First-principles data

Compound, Symmetry, Theory, Remark, Result
Y6ZnS4, Cmcm, DFT (r2SCAN), -, total magnetic moment per formula unit 0.00 μB
TaMnB4, R3m, DFT (r2SCAN), another spin order may be lower, total spin moment 2.0 μB per formula unit
MnCo2Pd, P4mm, DFT-PBE, another spin order may be lower, total magnetization 7.38 μB per formula unit
La4CoO8, C2/c, r²SCAN+U, -, magnetic moment 1.00 μB/formula unit